Computed values

Crystal & Symmetry & Method & Unit cell volume (Z = 1) [Å³] \\
\hline
Ti₃Ni₂Cu₂Al & Pmm2, no. 25 & PET-OMat-S (machine-learned potential) & 109.4 \\